## Zr-Ni-Sn compound Zr2Ni2Sn (P42/mnm)
PBEsol+DMFT results
electronic heat capacity coefficient γ: 8.415 mJ/(mol K²)

## Co-Cu-Sn compound Co3Cu3Sn2 (Pm)
PBEsol+DMFT results
electronic heat capacity coefficient γ: 18.864 mJ/(mol K²)

## nickel iridium oxide (NiIr2O6) (P42/mnm)
r2SCAN+U results
energy above hull: 0.0 meV/atom
states at Fermi level: 0.29 per eV per atom
unenhanced Sommerfeld coefficient: 6.21 mJ/(mol K²)
density: 9.59 g/cm³
formation energy with spin-orbit coupling: -1.079 eV/atom

## cerium chromium sulfide (Ce5Cr2S12) (C2/m)
r2SCAN results
energy above hull: 27 meV/atom
cohesive energy: 5.15 eV/atom
states at Fermi level: 1.04 per eV per atom
unenhanced Sommerfeld coefficient: 46.6 mJ/(mol K²)
density: 4.45 g/cm³

## SrCu2Zn9 (I41/amd)
r2SCAN results
energy above hull: 0.0 meV/atom
cohesive energy: 2.12 eV/atom
states at Fermi level: 0.31 per eV per atom
unenhanced Sommerfeld coefficient: 8.8 mJ/(mol K²)
density: 7.19 g/cm³

## Ti-Mo-Al compound TiMo4Al (C2/m)
r2SCAN results
energy above hull: 89 meV/atom
cohesive energy: 5.28 eV/atom
states at Fermi level: 0.77 per eV per atom
unenhanced Sommerfeld coefficient: 10.92 mJ/(mol K²)
density: 8.14 g/cm³

## Ba-Mg-Zn compound BaMg6Zn3 (P21/m)
r2SCAN results
energy above hull: 51 meV/atom
cohesive energy: 1.76 eV/atom
states at Fermi level: 0.44 per eV per atom
unenhanced Sommerfeld coefficient: 10.4 mJ/(mol K²)
density: 3.44 g/cm³

## Y-Pd-Ga compound YPdGa5 (P4/mmm)
r2SCAN results
energy above hull: 25 meV/atom
cohesive energy: 3.73 eV/atom
states at Fermi level: 0.34 per eV per atom
unenhanced Sommerfeld coefficient: 5.60 mJ/(mol K²)
density: 7.02 g/cm³

## Sc-Ti-Co compound ScTiCo2 (P4/mmm)
PBEsol+DMFT results
electronic heat capacity coefficient γ: 15.848 mJ/(mol K²)

## niobium molybdenum carbide (NbMo2C2) (R-3m)
PBEsol+DMFT results
electronic heat capacity coefficient γ: 6.660 mJ/(mol K²)

## Ti2SiWC4 (P3m1)
PBEsol+DMFT results
electronic heat capacity coefficient γ: 4.392 mJ/(mol K²)

## calcium iridium germanide (Ca4IrGe) (C2/c)
r2SCAN results
energy above hull: 48 meV/atom
cohesive energy: 3.72 eV/atom
states at Fermi level: 0.49 per eV per atom
unenhanced Sommerfeld coefficient: 6.90 mJ/(mol K²)
density: 4.20 g/cm³
formation energy with spin-orbit coupling: -0.487 eV/atom

## Pd-Ag-Au compound Pd12Ag3Au (P4/mmm)
r2SCAN results
energy above hull: 10 meV/atom
cohesive energy: 3.86 eV/atom
states at Fermi level: 1.00 per eV per atom
unenhanced Sommerfeld coefficient: 37.6 mJ/(mol K²)
density: 12.05 g/cm³
formation energy with spin-orbit coupling: -0.037 eV/atom

## Hf2Ti2Al3 (P6/mmm)
r2SCAN results
energy above hull: 0.0 meV/atom
cohesive energy: 5.15 eV/atom
states at Fermi level: 0.43 per eV per atom
unenhanced Sommerfeld coefficient: 7.07 mJ/(mol K²)
density: 7.21 g/cm³
formation energy with spin-orbit coupling: -0.457 eV/atom

## Mo2Si (I4/mcm)
r2SCAN+DMFT at 600 K with a fixed double counting results
magnetic ions' share of the states at the poorer edge of the gap by DMFT, taken as 0 if there is no gap or a wide band sets it: 0.00 %
electronic heat capacity coefficient by DMFT: 5.52 mJ/(mol K²)

## HgSbP (P3m1)
PBEsol results
lowest optical phonon at the zone centre (negative if imaginary): 72.27 cm⁻¹
mean linear thermal expansion coefficient at 300 K: 21.39 10⁻⁶/K
mean Grüneisen parameter at 300 K: 1.704
heat capacity at constant pressure at 300 K: 75.12 J/(mol K)
entropy at 298.15 K: 133.98 J/(mol K)

## Rh-Pd-Ga compound Rh4PdGa3 (P4/mmm)
r2SCAN results
energy above hull: 48 meV/atom
cohesive energy: 4.83 eV/atom
states at Fermi level: 0.65 per eV per atom
unenhanced Sommerfeld coefficient: 12.32 mJ/(mol K²)
density: 10.91 g/cm³

## nickel indium niobium sulfide (NiInNbS3) (Cmcm)
r2SCAN results
energy above hull: 105 meV/atom
cohesive energy: 4.54 eV/atom
states at Fermi level: 0.18 per eV per atom
unenhanced Sommerfeld coefficient: 2.64 mJ/(mol K²)
density: 5.39 g/cm³

## yttrium chromium tungsten oxide (YCrWO6) (P312)
a learned potential, harmonic, at constant volume, without any electrons' part, on a structure that the potential relaxed and DFT didn't results
harmonic heat capacity at 298 K by a learned potential: 164.7 J/(mol K)

## nickel germanide (Ni2Ge) (P-62m)
r2SCAN, harmonic, at constant volume results
harmonic heat capacity at 298 K by r2SCAN: 69.6 J/(mol K)

## Ca-Mg-Ag compound CaMgAg5 (I-4m2)
r2SCAN results
energy above hull: 2 meV/atom
cohesive energy: 2.79 eV/atom
states at Fermi level: 0.31 per eV per atom
unenhanced Sommerfeld coefficient: 5.04 mJ/(mol K²)
density: 7.24 g/cm³

## HfNbCN (P4/mmm)
PBEsol results
entropy at 298.15 K: 78.40 J/(mol K)

## Sr-Ag-Au compound Sr2Ag3Au (Cm)
r2SCAN results
energy above hull: 1 meV/atom
cohesive energy: 3.03 eV/atom
states at Fermi level: 0.33 per eV per atom
unenhanced Sommerfeld coefficient: 4.62 mJ/(mol K²)
density: 7.64 g/cm³
formation energy with spin-orbit coupling: -0.428 eV/atom

## Mg2In5 (P4/mbm)
r2SCAN results
energy above hull: 0.0 meV/atom
cohesive energy: 2.30 eV/atom
states at Fermi level: 0.41 per eV per atom
unenhanced Sommerfeld coefficient: 6.72 mJ/(mol K²)
density: 6.05 g/cm³